DFT results

the indium zirconium selenide InZr4Se8 (R-3m) was studied in DFT (r2SCAN), where its unit-cell volume (hexagonal axes) equals 1144 Å³, its number of atoms in the cell equals 39 and its volume per atom equals 29.34 Å³.

Within hybrid DFT (HSE06), MgAl2O4 spinel (Fd-3m) is found to have a unit-cell volume (Z = 8) of 527.0 Å³ and a volume per atom of 9.410 Å³.

Within DFT (PBEsol), the yttrium nickel germanide YNi4Ge (Cmmm) is found to have a unit-cell volume of 162.4 Å³, a number of atoms in the cell of 12 and a volume per atom of 13.54 Å³.

FeSnNi6 intermetallic (P4/mmm) was studied in DFT (PBEsol), where its unit-cell volume equals 184.5 Å³ and its number of formula units Z equals 2.

Within DFT (PBEsol), KCNSe (P2_1/c) is found to have a unit-cell volume of 388.9 Å³ and a number of formula units Z of 4.

monoclinic BaBiO3 (C2/m) was studied in SevenNet-l3i5 (machine-learned potential), where its unit-cell volume (20 atoms) equals 344.7 Å³.

Within r2SCAN+rVV10, NaNbSiO5 (P21/c) is found to have a unit-cell volume of 385.3 Å³ and a number of formula units Z of 4.

Within OFR2, NiAu3 intermetallic (P6_3/mmc) is found to have a unit-cell volume of 124.3 Å³, a number of atoms in the cell of 8 and a volume per atom of 15.53 Å³.

GeAs4Se4 (P-3m1) was studied in r2SCAN+D4, where its unit-cell volume (9 atoms) equals 205.7 Å³ and its volume per atom equals 22.85 Å³.

Within DFT (PBEsol), the magnesium cobalt oxide MgCoO2 (P4/mmm) (remark: not the ground state) is found to have a unit-cell volume (Z = 1) of 36.39 Å³.

Within HISS, Sr2CdPBi (P2_1/m) is found to have a unit-cell volume of 332.9 Å³ and a number of formula units Z of 2.

Hg8O5Br2 (P1) was studied in r2SCAN+rVV10, where its unit-cell volume equals 304.8 Å³ and its number of formula units Z equals 1.

Within mBEEF, RbScGeBr3Cl3 (P1) is found to have a unit-cell volume (Z = 1) of 303.5 Å³.

Within SevenNet-l3i5 (machine-learned potential), SmB5C (P4mm) is found to have a unit-cell volume (Z = 1) of 68.18 Å³.

Within WC, the lithium beryllium arsenide LiBeAs (P4/nmm) is found to have a unit-cell volume (Z = 2) of 85.44 Å³ and a volume per atom of 14.24 Å³.

the zirconium titanium cobalt germanide Zr3TiCo4Ge4 (Cm) was studied in DFT (r2SCAN), where its unit-cell volume equals 366.0 Å³ and its number of formula units Z equals 2.